Computed values

r2SCAN gives hcp magnesium a resistivity times mean free path, ρλ (along c) of 9.513 10⁻¹⁶ Ω m².